MgMnPt4Ga2 intermetallic [C2/m, no. 12] by r2SCAN meta-GGA => Mn 3d contribution to N(EF) in states per eV per Mn atom 0.29, Pt 5d contribution to N(EF) in states per eV per Pt atom 0.21, Ga 4s contribution to N(EF) in states per eV per Ga atom 0.074, Ga 4p contribution to N(EF) in states per eV per Ga atom 0.30
Hf3Zn4Al2 intermetallic [C2/m, no. 12] by r2SCAN meta-GGA => Hf 5d contribution to N(EF) in states per eV per Hf atom 0.83, Zn 3d contribution to N(EF) in states per eV per Zn atom 0.018, Al 3p contribution to N(EF) in states per eV per Al atom 0.14
Y5Ru4Pd [P4/mmm] by r2SCAN meta-GGA => Y 4d contribution to N(EF) in states per eV per Y atom 0.38, Ru 4d contribution to N(EF) in states per eV per Ru atom 0.46, Pd 4d contribution to N(EF) in states per eV per Pd atom 0.087
Sc2MgS (scandium magnesium sulfide) [R3m, no. 160] by r2SCAN meta-GGA => Sc 3d contribution to N(EF) in states per eV per Sc atom 1.11, S 3p contribution to N(EF) in states per eV per S atom 0.062
ZrIrPdGa intermetallic [F-43m, no. 216] by r2SCAN meta-GGA => Zr 4d contribution to N(EF) in states per eV per Zr atom 0.54, Ir 5d contribution to N(EF) in states per eV per Ir atom 0.48, Pd 4d contribution to N(EF) in states per eV per Pd atom 0.35, Ga 4s contribution to N(EF) in states per eV per Ga atom 0.049, Ga 4p contribution to N(EF) in states per eV per Ga atom 0.39
TiTa5C6 [C2/m] by r2SCAN meta-GGA => Ti 3d contribution to N(EF) in states per eV per Ti atom 0.61, Ta 5d contribution to N(EF) in states per eV per Ta atom 0.42, C 2p contribution to N(EF) in states per eV per C atom 0.14
Pt7In3 intermetallic [C2/m, no. 12] by r2SCAN meta-GGA => Pt 5d contribution to N(EF) in states per eV per Pt atom 0.54, In 5s contribution to N(EF) in states per eV per In atom 0.069, In 5p contribution to N(EF) in states per eV per In atom 0.19
Zr2Bi intermetallic [I4/mmm, no. 139] by r2SCAN meta-GGA => Zr 4d contribution to N(EF) in states per eV per Zr atom 0.85, Bi 6s contribution to N(EF) in states per eV per Bi atom 0.007, Bi 6p contribution to N(EF) in states per eV per Bi atom 0.090
Pd5Au7 [C2/m] by r2SCAN meta-GGA => Pd 4d contribution to N(EF) in states per eV per Pd atom 0.47, Au 5d contribution to N(EF) in states per eV per Au atom 0.088
Mn3Zn5 [Cmmm] by r2SCAN meta-GGA => Mn 3d contribution to N(EF) in states per eV per Mn atom 0.61, Zn 3d contribution to N(EF) in states per eV per Zn atom 0.009
MnNiRuZn intermetallic [P4mm, no. 99] by r2SCAN meta-GGA => Mn 3d contribution to N(EF) in states per eV per Mn atom 0.48, Ni 3d contribution to N(EF) in states per eV per Ni atom 0.43, Ru 4d contribution to N(EF) in states per eV per Ru atom 1.25, Zn 3d contribution to N(EF) in states per eV per Zn atom 0.017
Sc3Cu4Ge4 (scandium copper germanide) [Immm, no. 71] by r2SCAN meta-GGA => Sc 3d contribution to N(EF) in states per eV per Sc atom 0.37, Cu 3d contribution to N(EF) in states per eV per Cu atom 0.072, Ge 4s contribution to N(EF) in states per eV per Ge atom 0.010, Ge 4p contribution to N(EF) in states per eV per Ge atom 0.14